| Compound | Space group | Theory | Result |
|---|---|---|---|
| CaSi on top of Si(111) | - | r2SCAN | γ_int 0.70 J m-2 |
| O₆Pd₂Sn | C2/m, No. 12 | r²SCAN+rVV10 and r²SCAN | hole Fröhlich coupling constant 1.51; binding energy of the hole polaron 79 meV; hole-polaron mass m_pol 3.1 m0; average LO phonon energy 54 meV |